With r2SCAN+rVV10 with HSE06 band edges, we obtain for R-3c Al2O3(01-12) on R-3m CdCN2(01-12) a VBM of the film relative to the substrate of -1.58 eV and a CBM of the film relative to the substrate of 3.02 eV. With r2SCAN+rVV10 with HSE06 band edges, we obtain for P42/m PdS(001) on P41212 TeO2(101) a VBM of the film relative to the substrate of 1.87 eV and a CBM of the film relative to the substrate of -1.37 eV. Calculations on InSe(0001) (P63/mmc) deposited on Ta3N5(001) with r2SCAN+rVV10 with HSE06 band edges yield a VBM of the film relative to the substrate of -0.674 eV and a CBM of the film relative to the substrate of -1.79 eV. Calculations on Pn-3m Ag2O(100) on P42/mnm TiO2(100) with r2SCAN+rVV10 with HSE06 band edges yield a VBM of the film relative to the substrate of 1.00 eV and a CBM of the film relative to the substrate of -1.34 eV. With r2SCAN+rVV10 with HSE06 band edges, we obtain for Fm-3m K2O(111) on P-421m BaTe3(100) a VBM of the film relative to the substrate of 0.58 eV and a CBM of the film relative to the substrate of 2.42 eV. With r2SCAN+rVV10 with HSE06 band edges, we obtain for C2/m Sc2Si2O7(010) on P63mc BeO(10-10) a VBM of the film relative to the substrate of -0.24 eV and a CBM of the film relative to the substrate of -3.45 eV. Calculations on PbBrF(001) deposited on rhombohedral InSe(0001) with r2SCAN+rVV10 with HSE06 band edges yield a VBM of the film relative to the substrate of -1.95 eV and a CBM of the film relative to the substrate of 0.192 eV. Calculations on InAs(110) deposited on CuAlTe2(110), lattice match 3 with r2SCAN+rVV10 with dielectric-dependent hybrid r2SCAN band edges (remark: this method missed its lab check) yield a VBM of the film relative to the substrate of 0.10 eV and a CBM of the film relative to the substrate of -1.85 eV. With r2SCAN+rVV10 with HSE06 band edges, we obtain for Pnma Ca3AsN(110) on P-3m1 Pd3P2S8(0001) a VBM of the film relative to the substrate of 1.40 eV and a CBM of the film relative to the substrate of 0.51 eV. Calculations on YNiSb(100) deposited on BaSnO3(100) with r2SCAN+rVV10 with HSE06 band edges yield a VBM of the film relative to the substrate of 3.41 eV and a CBM of the film relative to the substrate of 1.23 eV. Calculations on Sr3V2O8(0001) deposited on InSe(0001) (P63/mmc) with r2SCAN+rVV10 with HSE06 band edges yield a VBM of the film relative to the substrate of 0.248 eV and a CBM of the film relative to the substrate of 4.36 eV. Calculations on Si3Ge(112) [diamond structure (110)] deposited on InGaP2(100) [zincblende (110)], lattice match 2 with r2SCAN+rVV10 (remark: not checked against measurements) yield a VBM of the film relative to the substrate of 0.32 eV and a CBM of the film relative to the substrate of -0.61 eV. Calculations on Cmcm DyCl3(010) on P63/m Ca5P3O12F(10-11) with r2SCAN+rVV10 with HSE06 band edges (remark: 4f levels left out) yield a VBM of the film relative to the substrate of -0.89 eV and a CBM of the film relative to the substrate of -3.65 eV. With r2SCAN+rVV10 with HSE06 band edges, we obtain for P42/ncm AuBr(001) on Fd-3m Ge(100) a VBM of the film relative to the substrate of -1.67 eV and a CBM of the film relative to the substrate of 0.165 eV. With r2SCAN+rVV10 with HSE06 band edges, we obtain for MgBr2(0001) deposited on SrO(100) a VBM of the film relative to the substrate of -3.19 eV and a CBM of the film relative to the substrate of -2.51 eV. With r2SCAN+rVV10 with HSE06 band edges, we obtain for AlSb(100) deposited on AuI(001) a VBM of the film relative to the substrate of 0.645 eV and a CBM of the film relative to the substrate of 0.0971 eV. With r2SCAN+rVV10 with HSE06 band edges, we obtain for InGa3N4(010) [wurtzite (11-20)] deposited on Si(100) a VBM of the film relative to the substrate of -1.77 eV and a CBM of the film relative to the substrate of -0.70 eV. Calculations on CaF2(111) deposited on NdSF(001) with r2SCAN+rVV10 with HSE06 band edges (remark: 4f levels left out) yield a VBM of the film relative to the substrate of -4.12 eV and a CBM of the film relative to the substrate of 3.32 eV. Calculations on GaP(110) deposited on SiC2N4(110) with r2SCAN+rVV10 with HSE06 band edges yield a VBM of the film relative to the substrate of 1.78 eV and a CBM of the film relative to the substrate of -1.57 eV. With r2SCAN+rVV10 with HSE06 band edges, we obtain for C2/m BiS2(10-1) on Pm-3m BaSnO3(100) a VBM of the film relative to the substrate of 1.86 eV and a CBM of the film relative to the substrate of 0.697 eV. With r2SCAN+rVV10 with HSE06 band edges, we obtain for P42/ncm AuI(001) on I-42d CdGeAs2(110) a VBM of the film relative to the substrate of -0.301 eV and a CBM of the film relative to the substrate of 1.35 eV. With r2SCAN+rVV10 with HSE06 band edges, we obtain for Pm-3m CsAu(100) on I4/mmm Sr3Ti2O7(001) a VBM of the film relative to the substrate of 0.77 eV and a CBM of the film relative to the substrate of -1.61 eV. With r2SCAN+rVV10 with HSE06 band edges, we obtain for P21/c SrNb2O6(101) on Pnma GeS(100) a VBM of the film relative to the substrate of -3.00 eV and a CBM of the film relative to the substrate of -0.18 eV. Calculations on Cu2O(110) deposited on tetragonal GeO2(100) with r2SCAN+rVV10 with HSE06 band edges yield a VBM of the film relative to the substrate of 3.32 eV and a CBM of the film relative to the substrate of 1.52 eV.